Pd<sub>2</sub>PuSi<sub>2</sub> (I4/mmm, no. 139)
functional: DFT-r2SCAN
magnetic moment per formula unit: 0.00 μB

SnCoRh<sub>2</sub> (I4/mmm, no. 139)
functional: DFT-r2SCAN
magnetic moment per formula unit: 2.22 μB

Zn<sub>2</sub>ScY<sub>6</sub> (C2/m, no. 12)
functional: DFT-r2SCAN
magnetic moment per formula unit: 0.76 μB

DyCrB<sub>2</sub>O<sub>6</sub> (R-3, no. 148)
functional: r2SCAN+U
remark: 4f moments left out; the magnetic order is undecided
magnetic moment per formula unit: 3.0 μB

IrCrTeO<sub>6</sub> (P4<sub>2</sub>nm, no. 102)
functional: DFT-HSE06
magnetic moment per formula unit: 0.00 μB

FeB<sub>12</sub>S<sub>11</sub>O<sub>54</sub> (P1, no. 1)
functional: r2SCAN+rVV10
remark: the magnetic order is undecided
magnetic moment per formula unit: 2.00 μB

BeCdP2Se (P21/c)
functional: DFT-PBE
magnetic moment per formula unit: 0.00 μB

ZnCoSi2O6 (R3)
functional: r2SCAN+U
magnetic moment per formula unit: 0.00 μB

MnNbTe<sub>4</sub> (P2/m, no. 10)
functional: r2SCAN+SOC
magnetic moment per formula unit: 4.23 μB

L21 AlFe<sub>2</sub>Mn
functional: DFT-r2SCAN
remark: not the ground state
magnetic moment per formula unit: 6.31 μB

B<sub>9</sub>C<sub>2</sub>N<sub>9</sub> (Pm, no. 6)
functional: r2SCAN+rVV10
magnetic moment per formula unit: 0.00 μB

IrMgBa<sub>2</sub>O<sub>6</sub> (Fm-3m, no. 225)
functional: DFT-r2SCAN
magnetic moment per formula unit: 0.00 μB

ZrCuLiI<sub>6</sub> (P3, no. 143)
functional: r2SCAN+D4
magnetic moment per formula unit: 0.00 μB

In<sub>2</sub>Pt<sub>3</sub>Hf<sub>2</sub> (I4/mmm, no. 139)
functional: DFT-r2SCAN
magnetic moment per formula unit: 0.00 μB

BiRb (Pmma, no. 51)
functional: vdW-DF-cx
magnetic moment per formula unit: 0.00 μB

FeCl4 (Cmmm)
functional: r2SCAN+U+rVV10
magnetic moment per formula unit: 0.00 μB

W<sub>3</sub>VS<sub>2</sub>Se<sub>6</sub> (P-6m2, no. 187)
functional: rev-vdW-DF2
remark: another spin order may be lower
magnetic moment per formula unit: 0.86 μB

IrBiO<sub>4</sub> (C2/c, no. 15)
functional: DFT-r2SCAN
magnetic moment per formula unit: 0.00 μB

Tl<sub>5</sub>Se<sub>2</sub>Br (I4/mcm, no. 140)
functional: DFT-r2SCAN
magnetic moment per formula unit: 0.00 μB

U<sub>2</sub>ScLiO<sub>4</sub>Cl<sub>8</sub> (C2, no. 5)
functional: r2SCAN+rVV10
magnetic moment per formula unit: 0.00 μB

CuNaSb<sub>2</sub>S<sub>4</sub> (Pmn2<sub>1</sub>, no. 31)
functional: r2SCAN+rVV10
magnetic moment per formula unit: 0.00 μB

Fe4Co5 (I4/mmm)
functional: DFT-r2SCAN
magnetic moment per formula unit: 20.89 μB

NbBO<sub>4</sub> (I4<sub>1</sub>/a, no. 88)
functional: DFT-r2SCAN
magnetic moment per formula unit: 0.00 μB

Li2MnCl4 (R3m)
functional: r2SCAN+U+rVV10
magnetic moment per formula unit: 0.00 μB